With r2SCAN meta-GGA, we obtain for the 121Sb Mössbauer spectrum of Hf3Ni3Sb4 [I-43d] a Sb Mössbauer shift δ (w.r.t. InSb) of 1.86 mm/s, a Sb quadrupole coupling constant of 4.69 mm/s, an EFG V_zz (Sb) of -10.7 ×10²¹ V/m² and an asymmetry parameter η of the Sb EFG tensor of 0.00. With r²SCAN+rVV10, we obtain for the 121Sb Mössbauer spectrum of SbSBr [Pnma] a Sb Mössbauer shift δ (w.r.t. InSb) of -6.85 mm/s, a Sb quadrupole coupling constant of 9.76 mm/s, an EFG V_zz (Sb) of -22.3 ×10²¹ V/m² and an asymmetry parameter η of the Sb EFG tensor of 0.16. Calculations on the 121Sb Mössbauer spectrum of TlNa2Sb [Fm-3m] with r²SCAN+rVV10 yield a Sb Mössbauer shift δ (w.r.t. InSb) of 0.16 mm/s and a Sb quadrupole coupling constant of 0.00 mm/s. With r2SCAN meta-GGA, we obtain for the 121Sb Mössbauer spectrum of GaPd4Mn2Sb [R-3m] a Sb Mössbauer shift δ (w.r.t. InSb) of 1.76 mm/s, a Sb quadrupole coupling constant of -1.04 mm/s, an EFG V_zz (Sb) of 2.38 ×10²¹ V/m² and an asymmetry parameter η of the Sb EFG tensor of 0.00. Calculations on the 121Sb Mössbauer spectrum of ε-Cu3Sb with r2SCAN meta-GGA yield a Sb Mössbauer shift δ (w.r.t. InSb) of 0.10 mm/s, a Sb quadrupole coupling constant of -4.17 mm/s, an EFG V_zz (Sb) of 9.51 ×10²¹ V/m² and an asymmetry parameter η of the Sb EFG tensor of 0.44. With r2SCAN meta-GGA, we obtain for the 121Sb Mössbauer spectrum of InPd2Hf2Sb [I-42d] a Sb Mössbauer shift δ (w.r.t. InSb) of 2.30 mm/s, a Sb quadrupole coupling constant of -1.09 mm/s, an EFG V_zz (Sb) of 2.48 ×10²¹ V/m² and an asymmetry parameter η of the Sb EFG tensor of 0.00. Calculations on the 121Sb Mössbauer spectrum of Y2RhSbO7 [Imma] with r2SCAN meta-GGA yield a Sb Mössbauer shift δ (w.r.t. InSb) of 7.44 mm/s, a Sb quadrupole coupling constant of -5.18 mm/s, an EFG V_zz (Sb) of 11.8 ×10²¹ V/m² and an asymmetry parameter η of the Sb EFG tensor of 0.38. With r2SCAN meta-GGA, we obtain for the 121Sb Mössbauer spectrum of Ti5B2Sb [I4/mcm] a Sb Mössbauer shift δ (w.r.t. InSb) of 2.45 mm/s, a Sb quadrupole coupling constant of -3.96 mm/s, an EFG V_zz (Sb) of 9.04 ×10²¹ V/m² and an asymmetry parameter η of the Sb EFG tensor of 0.00.